Calculated properties

Compound & Space group & Case & Method & Remark & Result & lab value \\
\hline
V₂CAs MAX phase & - & - & DFT (r2SCAN) & - & current spin polarisation (positive for majority spin) 0.00 %; lowest Drude plasma frequency in any crystal direction 3.72 eV; plasma frequency maximized over polarization directions 4.63 eV; ρ0λ 11.6 10⁻¹⁶ Ω m²; ρ0λ along the optimal transport axis 9.2 10⁻¹⁶ Ω m²; worst-axis ρλ product 13.5 10⁻¹⁶ Ω m² & - \\
HgBe₂Se₃ & No. 43 & - & G0W0@r2SCAN (with r2SCAN's spin-orbit coupling added) & - & theoretical Eg^dir (G0W0+SOC) 2.79 eV; theoretical difference between the direct and fundamental band gaps (G0W0+SOC) 0.00 eV & - \\
TiZn & P4/mmm & - & DFT (r2SCAN) & - & volume per atom 15.4 Å3/atom & - \\
Hf4TiS10 & P-3m1 & neutral Hf vacancy (site 1 of 2), 45-atom cell & vdW-DF2 & - & theoretical widest gap in the density of states around EF 0.451 eV; theoretical energy gap between occupied and unoccupied states 0.451 eV & - \\
NaCl-type thulium mononitride & - & - & DFT (r2SCAN) & - & highest polar LO phonon frequency 556 cm-1 & - \\
Sr₂Pd₁₅Au₂ & No. 166 & - & DFT (r2SCAN) & - & unscreened free-electron (Drude) plasma energy 2.89 eV; smallest eigenvalue of the unscreened plasma frequency tensor 2.55 eV; lowest plasmon excitation energy 7.47 eV; plasmonic FOM (−Re ε/Im ε) at 633 nm 0.49; solar absorptivity of the opaque material 35 %; visible light transmission (VLT) through a 10 nm film 29 % & - \\
Ni₄CoAl₅ & No. 123 & - & DFT (r2SCAN) & - & volume per atom 11.6 Å3/atom & - \\
Sc₆O & No. 162 & - & r2SCAN+rVV10 & - & volume per atom 20.7 Å3/atom & - \\
Ba₃Lu₄O₉ & No. 146 & shear strain of +2.25% between the [11̄00] and [0001] directions & DFT (r2SCAN) & - & lowest optical phonon frequency at Γ (imaginary shown as negative) 34.52 cm-1; relative permittivity εr (electronic contribution, averaged over directions) 4.012; orientationally averaged refractive index in the long-wavelength limit 2.003 & - \\
hexagonal promethium sesquioxide & - & - & DFT (r2SCAN) & - & static relative permittivity 20.0 & - \\
NiRu₂Ir₃ & No. 11 & 99Ru Mössbauer spectroscopy & DFT (r2SCAN) & - & average Mössbauer isomer shift (IS) referenced to ruthenium metal -0.09 mm/s & - \\
CN & No. 58 & - & AFQMC & - & cohesive energy 5.815 eV/atom & - \\
K2Mg2Si2O7 & P-31m & at 600 K & DFT (r2SCAN) & - & a-axis lattice thermal conductivity 3.2 W/m-K; κL along b 3.2 W/m-K; lattice thermal conductivity κl in the c direction 4.9 W/m-K & - \\
NaLuS2 & R-3m & +3% biaxial strain in the (0001) plane & DFT-PBEsol & - & lowest optical phonon frequency at Γ (imaginary shown as negative) 115.0 cm-1; relative permittivity εr (electronic contribution, averaged over directions) 5.412; orientationally averaged refractive index in the long-wavelength limit 2.326; signed birefringence (nε − nω) -0.346 & - \\
Cu₂SF & No. 74 & - & DFT (r2SCAN) & - & visible light transmission (VLT) through a 10 nm film 77 %; width of the hyperbolic frequency range 0.00 eV; avg. Im ε_inter for λ from 800 to 2500 nm 11 & - \\
ZrFe4Cu & F-43m & - & DFT (r2SCAN) & - & K0 146 GPa & - \\
monoclinic ZrO2 & P21/c & Sr on Zr's site next to interstitial H & hybrid DFT (HSE06) & the host may rearrange around Sr_Zr–H_i(+1); the host may rearrange around Sr_Zr(0) & pairing energy (Sr_Zr⁰ + Hᵢ⁺ -> (Sr_Zr–Hᵢ)⁺, energy cost of separating the pair) 0.32 eV & - \\
amorphous silicon aluminum oxynitride (Si₀.₆Al₀.₄O₁.₀₅₅N₀.₄₉₇) & - & - & r2SCAN+rVV10 & a learned potential made the glass & high-frequency dielectric constant 2.96; static relative permittivity 6.81 & - \\
LiNaAl₂S₄ & No. 82 & fixed LiAgAl₂S₄ cell & DSH & - & theoretical Eg^dir 5.907 eV & - \\
ferroelectric lithium metatantalate & - & r2SCAN-optimized structure & G0W0 and the Bethe-Salpeter equation, for the lowest exciton, which may be dark or indirect & - & theoretical optical (excitonic) gap 5.24 eV & band gap = 4.7 eV \\
Ta₂Te₄O₁₃ & No. 7 & - & DFT (r2SCAN) & - & K0 57 GPa & - \\
CrB-type YSi & Cmcm & - & DFT (r2SCAN) & - & Y phonon band center 150 cm-1; Si phonon band center 266 cm-1 & - \\
Mg₃ZnSn₂Si₂O₁₂ & No. 1 & - & SevenNet-l3i5+D3(BJ) (machine-learned potential) & - & volume per atom 11.3 Å3/atom & - \\
SrPdSn₃ & No. 107 & - & DFT (r2SCAN) & - & rms atomic displacement of strontium per Cartesian direction at 298 K 0.135 angstrom; rms atomic displacement of palladium per Cartesian direction at 298 K 0.111 angstrom; rms atomic displacement of tin per Cartesian direction at 298 K 0.112 angstrom & - \\
MgCoGa₃ & No. 62 & - & DFT (r2SCAN) & - & average Mg Bader charge 1.55 e; average Co Bader charge -0.84 e; average Ga Bader charge -0.24 e & - \\
15R-barium manganese trioxide & No. 166 & - & r2SCAN+U & - & shear modulus G 49.9 GPa; tensile modulus 130 GPa; Poisson's ratio 0.30; crystallographic density Dx 6.02 g/cc; hydrostatic bulk modulus 108 GPa; A^U 1.8 & BaMnO3 (β, hexagonal, P63/mmc): density = 6.07 g/cm³ (pycnometry) \\
Ba₃SrMg₄F₁₆ & No. 8 & - & DFT (r2SCAN) & - & index of refraction (polarization at polar angle 53° from z, azimuth 0° from x) 1.466; index of refraction (polarization at polar angle 37° from z, azimuth 180° from x) 1.485; nb 1.493 & - \\
Sn2GePb5 & Pm & +4.5% biaxial strain in the (001) plane & DFT-PBEsol & - & lowest optical phonon frequency at Γ (imaginary shown as negative) 15.79 cm-1 & - \\
Mn₂ZrO₆ & No. 12 & - & r2SCAN+U & - & formation energy per atom -2.43 eV/atom & - \\
MgAl2Te4 & I-4 & - & r2SCAN and r2SCAN+rVV10 & - & maximum Pockels coefficient r_max 3.41 pm/V; (n³r)_max 54.6 pm/V; maximum electro-optic figure of merit n³r/ε (ε along the field) 6.43 pm/V & - \\
tetragonal SnO (001)/monoclinic YTaO₄ (001) & - & - & r2SCAN+rVV10 & - & ideal work of separation (W_sep) 0.71 J/m2; minimum distance across the interface d_min 2.94 angstrom; interfacial dipole energy -0.51 eV & - \\
CsKSeF₆ & No. 149 & - & PET-MAD-S 1.6+D3(BJ) (machine-learned potential) & without LO-TO splitting & maximum zone-center phonon frequency (no LO-TO splitting) 489 cm-1 & - \\